DFT (r2SCAN) predicts that trigonal ordered Hf0.25Zr0.75Zn2 (P3m1, no. 156) (remark: metallic, and in good metals electrons carry most of the heat) has a K/G of 1.61, a longitudinal wave velocity of 5.08 km s⁻¹, a speed of sound (transverse waves) of 2.96 km s⁻¹, an average sound velocity of 3.28 km s⁻¹, a T_Debye of 384 K and a κL,min of 0.95 W m-1 K-1. DFT (r2SCAN) predicts that tetragonal Ga2 La1 Nb2 (I4/mmm, no. 139) (remark: metallic, and in good metals electrons carry most of the heat) has a K/G of 2.90, a longitudinal wave velocity of 4.55 km s⁻¹, a speed of sound (transverse waves) of 2.21 km s⁻¹, an average sound velocity of 2.48 km s⁻¹, a T_Debye of 268 K and a κL,min of 0.65 W m-1 K-1.